W2O3(PO4)2 in P21/m
functional: DFT-r2SCAN
Pugh's ductility index (B/G): 1.35
speed of sound (longitudinal): 4.92 km s⁻¹
transverse wave speed cT: 3.00 km s⁻¹
Debye sound velocity vD: 3.31 km s⁻¹
Debye temperature: 421 K
κph,min: 1.1 W m⁻¹ K⁻¹

MgSrBaSbP in Cmc21, no. 36
functional: r2SCAN+rVV10
Pugh's ductility index (B/G): 1.63
speed of sound (longitudinal): 4.17 km s⁻¹
transverse wave speed cT: 2.42 km s⁻¹
Debye sound velocity vD: 2.69 km s⁻¹
Debye temperature: 252 K
κph,min: 0.50 W m⁻¹ K⁻¹